DFT results

| compound | symmetry | functional | result |
|---|---|---|---|
| CsRbAu$_{2}$O$_{4}$ | Amm2 | DFT (PBEsol) | unit cell volume 367.9 Å³; number of formula units Z 2; volume per atom 23.00 Å³ |
| Fe$_{2}$Co$_{2}$Cu$_{5}$Au$_{3}$ | Cm | r2SCAN meta-GGA | unit cell volume (Z = 2) 317.0 Å³ |
| CsAu$_{3}$Sb$_{2}$ | R$\bar{3}$m | r2SCAN meta-GGA | unit cell volume (hexagonal axes) 731.7 Å³; number of formula units Z 3 |
| Ga2AlSbAs2 | P3m1 | r2SCAN meta-GGA | unit cell volume (Z = 1) 149.7 Å³ |
| Mg3Fe2O7 | Cmc21 | r²SCAN+U | unit cell volume 468.0 Å³; number of atoms in the cell 48 |
| YScGa2O6 | P-3m1 | r2SCAN meta-GGA | unit cell volume 117.3 Å³; number of atoms in the cell 10 |
| Ga$_{2}$SeS$_{4}$ | C2/m | rVV10 | unit cell volume (Z = 2) 319.6 Å³ |
| In2Sc4BN7 | Imm2 | MACE-MPA-0 (machine-learned potential) | unit cell volume 324.4 Å³; number of atoms in the cell 28 |
| WC-type NbN | P$\bar{6}$m2 | r²SCAN+rVV10 | unit cell volume (2 atoms) 21.60 Å³ |
| CsRbTeBr$_{6}$ | F$\bar{4}$3m | DFT (PBE) | unit cell volume 1409 Å³; number of atoms in the cell 36 |
| CaAl$_{2}$As$_{2}$ | P6$_{3}$/mmc | HSEsol | unit cell volume (Z = 2) 227.7 Å³ |
| CuSnSb | F$\bar{4}$3m | DFT (PBEsol) | unit cell volume (Z = 4) 269.7 Å³; volume per atom 22.48 Å³ |
| cubic ZrP | - | r2SCAN meta-GGA | unit cell volume (Z = 4) 148.2 Å³ |
| Y6SnS4 | Cmcm | r2SCAN meta-GGA | unit cell volume (Z = 4) 1036 Å³ |
| Fe$_{12}$SbO$_{4}$(PO$_{4}$)$_{7}$ | P1 | r²SCAN+U | unit cell volume (52 atoms) 620.9 Å³; volume per atom 11.94 Å³ |
| AlGeTe | R$\bar{3}$m | r²SCAN+D4 | unit cell volume (hexagonal axes, 18 atoms) 509.2 Å³ |
| Sr2Si | Pnma | DFT (PBEsol) | unit cell volume 385.2 Å³; number of formula units Z 4 |
| ordered CsCdCl$_{1.5}$Br$_{1.5}$ | Pmm2 | r2SCAN meta-GGA | unit cell volume 315.7 Å³; number of atoms in the cell 10 |
| Bi2SSe2 | C2/m | r²SCAN+D3(BJ) | unit cell volume 582.0 Å³; number of atoms in the cell 20 |
| TiPd2 | I4/mmm | SOGGA11 | unit cell volume 94.37 Å³; number of formula units Z 2 |
| ordered FeGe$_{0.25}$Si$_{0.75}$ | R3 | DFT (PBE) | unit cell volume (hexagonal axes) 276.4 Å³; number of atoms in the cell 24 |
| TiPt$_{3}$ | I4/mmm | r2SCAN meta-GGA | unit cell volume 241.4 Å³; number of atoms in the cell 16 |
| Fr$_{2}$CuAmCl$_{6}$ | Fm$\bar{3}$m | r²SCAN+rVV10 | unit cell volume 1152 Å³; number of atoms in the cell 40 |
| TaW2 | Fmmm | r²SCAN+rVV10 | unit cell volume (12 atoms) 196.1 Å³; volume per atom 16.34 Å³ |
| CdZn$_{2}$SSe$_{2}$ | Cm | DFT (PBE) | unit cell volume 289.7 Å³; number of atoms in the cell 12; volume per atom 24.14 Å³ |
| Ta$_{2}$Nb$_{4}$C$_{3}$ | P3m1 | r2SCAN meta-GGA | unit cell volume 126.2 Å³; number of atoms in the cell 9 |
| ZrMn$_{6}$Ge$_{6}$ | P6/mmm | r2SCAN meta-GGA | unit cell volume (13 atoms) 183.8 Å³ |
| TaW3Mo2 | P4/mmm | r2SCAN meta-GGA | unit cell volume 96.68 Å³; number of atoms in the cell 6; volume per atom 16.11 Å³ |
| YCuCoP$_{2}$ | I$\bar{4}$m2 | DFT (PBE) | unit cell volume (Z = 2) 144.7 Å³; volume per atom 14.47 Å³ |
| CsLi$_{2}$SeCl | I4mm | LAK | unit cell volume 259.6 Å³; number of atoms in the cell 10; volume per atom 25.96 Å³ |
| PtGeTe | P2$_{1}$3 | r2SCAN meta-GGA | unit cell volume (12 atoms) 249.6 Å³ |
| SrYbGa$_{4}$ | P6/mmm | r2SCAN meta-GGA | unit cell volume (6 atoms) 140.8 Å³ |